DFT results

## TaAlN2 in P3m1
r2SCAN+D3(BJ)-ATM results
resistivity times mean free path, ρλ (in the basal plane): 16.42 10⁻¹⁶ Ω m²
resistivity times mean free path, ρλ (along c): 10.71 10⁻¹⁶ Ω m²

## fcc calcium metal, under biaxial strain of -1% in the (111) plane
AM05 results
resistivity times mean free path, ρλ (in the basal plane): 11.16 10⁻¹⁶ Ω m²
resistivity times mean free path, ρλ (along c): 13.11 10⁻¹⁶ Ω m²

## AlAg in R-3m
PBEsol results
resistivity times mean free path, ρλ (in the basal plane): 7.421 10⁻¹⁶ Ω m²
resistivity times mean free path, ρλ (along c): 11.79 10⁻¹⁶ Ω m²

## hcp Y in P63/mmc, at 4.5 GPa
r2SCAN results
resistivity times mean free path, ρλ (in the basal plane): 14.85 10⁻¹⁶ Ω m²
resistivity times mean free path, ρλ (along c): 5.984 10⁻¹⁶ Ω m²

## B2 TiRu, +1% biaxial strain parallel to (001), zero out-of-plane strain
PBE+rVV10L results
resistivity times mean free path, ρλ (in the basal plane): 15.68 10⁻¹⁶ Ω m²
resistivity times mean free path, ρλ (along c): 15.64 10⁻¹⁶ Ω m²
energy relative to the unstrained cell: 4.618 meV/atom
mean in-plane stress, positive in tension: 5.129 GPa

## L12 Pt3In in Pm-3m, No. 221, -1.5% biaxial strain parallel to (001), zero out-of-plane strain
PBEsol results
resistivity times mean free path, ρλ (in the basal plane): 9.053 10⁻¹⁶ Ω m²
resistivity times mean free path, ρλ (along c): 9.701 10⁻¹⁶ Ω m²
energy relative to the unstrained cell: 11.64 meV/atom
mean in-plane stress, positive in tension: -8.196 GPa

## CuIr in P-3m1, No. 164, using the RuIr cell parameters
PBEsol results
resistivity times mean free path, ρλ (in the basal plane): 6.634 10⁻¹⁶ Ω m²
resistivity times mean free path, ρλ (along c): 8.849 10⁻¹⁶ Ω m²

## fluorite-type AuIn2, under biaxial strain of +0.8% in the (001) plane
PBEsol results
resistivity times mean free path, ρλ (in the basal plane): 11.12 10⁻¹⁶ Ω m²
resistivity times mean free path, ρλ (along c): 11.42 10⁻¹⁶ Ω m²
energy relative to the unstrained cell: 0.275 meV/atom
mean in-plane stress, positive in tension: 0.497 GPa

## TiRhCuAl in P4mm, No. 99
r2SCAN results
resistivity times mean free path, ρλ (in the basal plane): 10.37 10⁻¹⁶ Ω m²
resistivity times mean free path, ρλ (along c): 13.14 10⁻¹⁶ Ω m²

## epsilon-ZrH2 in I4/mmm
r2SCAN results
resistivity times mean free path, ρλ (in the basal plane): 19.85 10⁻¹⁶ Ω m²
resistivity times mean free path, ρλ (along c): 18.49 10⁻¹⁶ Ω m²

## AlB2-type tantalum diboride in P6/mmm, No. 191, 8 GPa
PBE results
resistivity times mean free path, ρλ (in the basal plane): 5.769 10⁻¹⁶ Ω m²
resistivity times mean free path, ρλ (along c): 5.583 10⁻¹⁶ Ω m²

## fluorite-type LaH2 in Fm-3m, +0.5% biaxial strain in the (001) plane
PBEsol results
resistivity times mean free path, ρλ (in the basal plane): 17.00 10⁻¹⁶ Ω m²
resistivity times mean free path, ρλ (along c): 16.56 10⁻¹⁶ Ω m²
energy relative to the unstrained cell: 0.197 meV/atom
mean in-plane stress, positive in tension: 0.429 GPa